According to r2SCAN, ordered SrSb<sub>1.5</sub>As<sub>0.5</sub>P in P1, triclinic has a cell volume of 231.5 Å³ and a number of atoms in the cell of 8.
At the PBE level, GeSiN<sub>2</sub>O in P2<sub>1</sub>, monoclinic shows a cell volume of 131.9 Å³, a number of formula units Z of 2 and a volume per atom of 13.19 Å³.
According to HSE06, K4LiCuAsBi in Cm has a cell volume of 521.2 Å³ and a number of formula units Z of 2.
According to LDA, Pb<sub>3</sub>SnSe<sub>3</sub>Te in R3m, rhombohedral has a cell volume (hexagonal axes, Z = 3) of 669.6 Å³ and a volume per atom of 27.90 Å³.